Computed values

When C14H9ClN2O2S [P-1] is calculated with r2SCAN+rVV10, the elastic constant (C24) is 1.6 GPa, the elastic constant (C25) is -1.2 GPa, the elastic constant (C26) is 0.0 GPa, the elastic constant (C34) is -7.7 GPa, the elastic constant (C35) is -4.3 GPa and the elastic constant (C36) is 2.2 GPa. When P6_3/mmc MoSe2 (0001) with a R-3m RbNdS2 (0001) overlayer is calculated with r2SCAN+rVV10 with HSE06 band edges (remark: 4f levels left out), the valence offset (film less substrate) is 0.724 eV and the conduction offset (film less substrate) is 2.40 eV.